When KYb(CO3)2 (C2/c) is calculated with r2SCAN shifted to the HSE06 gap, the refractive index in the long-wavelength limit is 1.62, the high-frequency dielectric constant ε_∞ is 2.63, the 589 nm refractive index is 1.64, the zero-frequency electronic birefringence Δn(0) is 0.134, the birefringence (λ = 589 nm) is 0.148 and the Abbe coefficient is 39.
When RbKGeSe₃ (P1̄, triclinic) is calculated with r2SCAN+rVV10 shifted to the HSE06 gap, the refractive index in the long-wavelength limit is 2.10, the high-frequency dielectric constant ε_∞ is 4.41, the 589 nm refractive index is 2.22, the zero-frequency electronic birefringence Δn(0) is 0.112, the birefringence (λ = 589 nm) is 0.120 and the energy at which direct absorption first reaches 1 per micrometre is 2.80 eV.
When NaSrBiO₃ (P2₁/m, monoclinic) is calculated with r2SCAN shifted to the HSE06 gap, the refractive index in the long-wavelength limit is 2.10, the high-frequency dielectric constant ε_∞ is 4.41, the 589 nm refractive index is 2.19, the zero-frequency electronic birefringence Δn(0) is 0.104, the birefringence (λ = 589 nm) is 0.119 and the Abbe coefficient is 17.
When C10H12O3 (P-1) is calculated with r2SCAN+rVV10 shifted to the HSE06 gap, the refractive index in the long-wavelength limit is 1.72, the high-frequency dielectric constant ε_∞ is 2.96, the 589 nm refractive index is 1.76, the zero-frequency electronic birefringence Δn(0) is 0.306, the birefringence (λ = 589 nm) is 0.338 and the Abbe coefficient is 28.
We ran r2SCAN shifted to the HSE06 gap on AgBiOSe (P4/nmm, tetragonal) and found that its refractive index in the long-wavelength limit is 3.19, its high-frequency dielectric constant ε_∞ is 10.2, its 589 nm refractive index is 3.86, its zero-frequency electronic birefringence Δn(0) is 0.119, its birefringence (λ = 589 nm) is 0.276 and its energy at which direct absorption first reaches 1 per micrometre is 1.42 eV.
When baddeleyite-type NbON (P21/c) is calculated with r2SCAN shifted to the HSE06 gap, the refractive index in the long-wavelength limit is 2.90, the high-frequency dielectric constant ε_∞ is 8.43, the 589 nm refractive index is 3.11, the zero-frequency electronic birefringence Δn(0) is 0.212, the birefringence (λ = 589 nm) is 0.274 and the Abbe coefficient is 11.
We ran r2SCAN shifted to the HSE06 gap on Ac₂CrO₆ (C2/c, monoclinic) and found that its refractive index in the long-wavelength limit is 2.14, its high-frequency dielectric constant ε_∞ is 4.56, its 589 nm refractive index is 2.23, its zero-frequency electronic birefringence Δn(0) is 0.036, its birefringence (λ = 589 nm) is 0.051 and its Abbe coefficient is 14.
When orthorhombic SrSnO3 (Pnma) is calculated with r2SCAN shifted to the HSE06 gap, the refractive index in the long-wavelength limit is 1.93, the high-frequency dielectric constant ε_∞ is 3.71, the 589 nm refractive index is 1.96, the zero-frequency electronic birefringence Δn(0) is 0.011, the birefringence (λ = 589 nm) is 0.011 and the Abbe coefficient is 32.
We ran r2SCAN shifted to the HSE06 gap on VO₂F (P2₁2₁2₁, orthorhombic) and found that its refractive index in the long-wavelength limit is 2.12, its high-frequency dielectric constant ε_∞ is 4.48, its 589 nm refractive index is 2.23, its zero-frequency electronic birefringence Δn(0) is 0.182, its birefringence (λ = 589 nm) is 0.211 and its Abbe coefficient is 12.
When K₃GdGe₃O₈(OH)₂ (Pnma, orthorhombic) is calculated with r2SCAN shifted to the HSE06 gap, the refractive index in the long-wavelength limit is 1.63, the high-frequency dielectric constant ε_∞ is 2.67, the 589 nm refractive index is 1.65, the zero-frequency electronic birefringence Δn(0) is 0.036, the birefringence (λ = 589 nm) is 0.038 and the Abbe coefficient is 53.
When Cs₂Cu₂F₇ (C2/m, monoclinic) is calculated with r2SCAN shifted to the HSE06 gap, the refractive index in the long-wavelength limit is 2.21, the high-frequency dielectric constant ε_∞ is 4.88, the zero-frequency electronic birefringence Δn(0) is 1.443, the birefringence (λ = 589 nm) is 1.722, the energy at which direct absorption first reaches 1 per micrometre is 1.13 eV and the calculated optical absorption onset relative to E_g is 0.00 eV.
When Rb2Pb4O7 (P-1) is calculated with r2SCAN shifted to the HSE06 gap, the refractive index in the long-wavelength limit is 2.12, the high-frequency dielectric constant ε_∞ is 4.50, the 589 nm refractive index is 2.31, the zero-frequency electronic birefringence Δn(0) is 0.065, the birefringence (λ = 589 nm) is 0.137 and the energy at which direct absorption first reaches 1 per micrometre is 2.05 eV.
We ran r2SCAN+rVV10 shifted to the HSE06 gap on RbGe₂Cl₅ (Cmcm, orthorhombic) and found that its refractive index in the long-wavelength limit is 2.16, its high-frequency dielectric constant ε_∞ is 4.65, its 589 nm refractive index is 2.34, its zero-frequency electronic birefringence Δn(0) is 0.450, its birefringence (λ = 589 nm) is 0.717 and its Abbe coefficient is 6.0.
When KCaScCl₆ (P3̄1c, trigonal) is calculated with r2SCAN+rVV10 shifted to the HSE06 gap, the refractive index in the long-wavelength limit is 1.66, the high-frequency dielectric constant ε_∞ is 2.76, the 589 nm refractive index is 1.69, the zero-frequency electronic birefringence Δn(0) is 0.014, the birefringence (λ = 589 nm) is 0.015 and the Abbe coefficient is 38.
We ran r2SCAN shifted to the HSE06 gap + SOC on Ca₂BiNbO₆ (Cmc2₁, orthorhombic) and found that its refractive index in the long-wavelength limit is 2.01, its high-frequency dielectric constant ε_∞ is 4.03, its 589 nm refractive index is 2.06, its zero-frequency electronic birefringence Δn(0) is 0.112, its birefringence (λ = 589 nm) is 0.127 and its Abbe coefficient is 27.
We ran r2SCAN shifted to the HSE06 gap on CaGa₂(SeO₃)₄ (P1̄, triclinic) and found that its refractive index in the long-wavelength limit is 1.89, its high-frequency dielectric constant ε_∞ is 3.55, its 589 nm refractive index is 1.92, its zero-frequency electronic birefringence Δn(0) is 0.126, its birefringence (λ = 589 nm) is 0.134 and its Abbe coefficient is 39.